Computed values

r²SCAN predicts that Sc2O5Se (space group No. 14) has a C46 of -3.7 GPa.
r2SCAN+D3(BJ) predicts that Ga2Se2S (space group No. 8) has a ΔHf of -0.67 eV atom⁻¹.
r²SCAN gives BiY2CsO6 (space group No. 148) a net magnetization of 0.00 Bohr magnetons per atom.
HSE06 predicts that Ga2AsSb (space group No. 1) has a calculated energy gap between occupied and unoccupied states of 0.043 eV.
PET-OMat-S+D3(BJ) (machine-learned potential) gives Pt2Sn3S8Se2 (space group No. 156) (-1% [11-20] uniaxial strain) a softest optical mode frequency at q = 0 (negative if unstable) of 17.35 cm⁻¹.
TASK predicts that Al3BP3Sb (space group No. 38) has a me* of 0.37 m₀.
r²SCAN gives Sc3In2P2N3 (space group No. 12) a V/N of 15.7 Å3/atom.
r2SCAN+rVV10 predicts that La2CaN (space group No. 166) has a perceptual lightness L* of 72, a CIELAB a* of 3, a b* of 27 and a chroma in the CIE L*a*b* colour space of 27.
r²SCAN predicts that Sn2Cu2Ca (space group No. 12) has a (ρλ)_max (worst transport axis) of 20.7 ×10⁻¹⁶ Ω m².
HSE06 + spin-orbit coupling gives mobile electrons in SnAl2Ga3La3O14 (space group No. 150) a thermopower S with 1e+18 carriers/cm³ at 900 K of -530 μV/K, a thermopower S with 1e+19 carriers/cm³ at 900 K of -334 μV/K and a thermopower S with 1e+20 carriers/cm³ at 900 K of -153 μV/K.
r²SCAN gives CaIrZnIn (space group C2/m) a Vzz at the Ca nucleus of -3.63 ×10²¹ V/m², an EFG asymmetry parameter η at the Ca site of 0.87, a Ca quadrupolar coupling constant CQ (absolute value) of 3.58 MHz, a highest Ca NQR frequency of 0.704 MHz, a Vzz at the Zn nucleus of 6.46 ×10²¹ V/m² and an EFG asymmetry parameter η at the Zn site of 0.10.
r²SCAN gives Al2Ta (space group No. 62) a distance between nearest aluminum atoms of 2.65 Å and a closest Ta–Al contact distance of 2.70 Å.